{"formula": "Ca2W3O8", "sg": "Cm", "case": "holes", "xc": "r2SCAN+U + SOC", "Seebeck coefficient at 900 K (doping 1e+18 per cm³) [μV/K]": 783, "Seebeck coefficient at 900 K (doping 1e+19 per cm³) [μV/K]": 586, "Seebeck coefficient at 900 K (doping 1e+20 per cm³) [μV/K]": 388, "Seebeck coefficient at 900 K (doping 1e+21 per cm³) [μV/K]": 187}
{"formula": "Ni3Pa2O8", "sg": "C2/m", "xc": "r2SCAN+U", "largest spin moment within a sphere [μB]": 1.70}
{"formula": "Mg2ScSbO6", "sg": "R3", "case": "(01-12) facet", "xc": "DFT-r2SCAN", "remark": "may be polar", "surface energy [J/m²]": 1.84}
{"formula": "ZrTiN2", "sg": "P-3m1", "case": "neutral N vacancy (next to 3 Ti and 3 Zr), 32-atom cell, from the pure elements", "xc": "MACE-MPA-0 (machine-learned potential)", "defect formation energy [eV]": 2.80}